Simulation summary

Compound	Symmetry	Functional	Bader partial charge averaged over Hf sites [e]	Bader partial charge averaged over N sites [e]	Bader partial charge averaged over H sites [e]
HfNH	F-43m	DFT-r2SCAN	2.42	-1.77	-0.65